Calculated properties

Compound; Space group; Case; Functional; Remark; Result
Cu3Nb2O8(010) surface; P-1; film 4.8 angstroms in thickness; HSE06; not the ground state; CBM depth below vacuum 6.07 eV
alpha-ZrNCl; Pmmn; -; r²SCAN+rVV10; -; "E_hull 59 meV atom⁻¹; atomization energy per atom 6.16 eV/atom; D_calc 3.96 g/cm3"
CsCdMoF6; Imma; -; r²SCAN+U; -; "number of 5p electrons per cesium atom in filled states 6.0; VBM-referenced center of mass of the occupied Cs 5p partial DOS -7.39 eV; number of 4d electrons per cadmium atom in filled states 9.9; VBM-referenced center of mass of the occupied Cd 4d partial DOS -6.67 eV; number of 4d electrons per molybdenum atom in filled states 3.8; VBM-referenced center of mass of the occupied Mo 4d partial DOS -2.47 eV"
CuAuGa2O4; P-6m2; H interstitial (H_i); r²SCAN with HSE06 band edges; -; "(+/0) CTL above the VBM 0.77 eV; (+/0) CTL below the CBM 0.73 eV"
monoclinic BiScO3; -; -; an optimally tuned hybrid (PBE-based); -; "SR exact-exchange weight from optimal tuning 20.9 %; spatial spread of the Wannier orbital on which the hybrid functional is tuned 1.49 Å²"
YPSe2S2; P-1; -; r²SCAN+rVV10; -; "elastic constant C44 6.7 GPa; elastic constant C55 13.3 GPa; elastic constant C66 16.3 GPa; elastic constant C14 3.2 GPa; elastic constant C15 -3.6 GPa; elastic constant C16 -7.5 GPa"
VSe2; Cmce; -; r²SCAN+rVV10; -; formation energy per atom -0.85 eV/atom
beta-Ga2O3; -; Ca-vacancy pair (Ca_Ga–V_O); HSE06; -; "magnetic moment (q = +3) 2 μB; magnetic moment (q = +2) 1 μB; magnetic moment (q = +1) 0 μB; magnetic moment (q = -1) 0 μB"
BiInS; C2/m; -; optB86b-vdW; -; "D_calc 6.70 g/cm3; energy relative to competing phases 51 meV atom⁻¹"
hauerite (MnS2); Pa-3; -; optB86b-vdW; -; "elastic tensor component C33 360 GPa; elastic tensor component C44 79.9 GPa; elastic tensor component C66 79.9 GPa"
4H-SiC; -; Ge-P pair (Ge_Si–P_C); HSE06; -; "association energy (positive = bound) for p-type limit, E_F = E_v -0.04 eV; association energy (positive = bound) for E_F = E_v + E_g/2 -0.04 eV; association energy (positive = bound) for n-type limit, E_F = E_c -0.04 eV; association energy (positive = bound) for neutral defects -0.04 eV"
LaCrPoO6; P-31c; -; r2SCAN; -; "E_hull 137 meV atom⁻¹; atomization energy per atom 5.07 eV/atom; D_calc 6.50 g/cm3; formation enthalpy with spin-orbit coupling -2.035 eV/atom"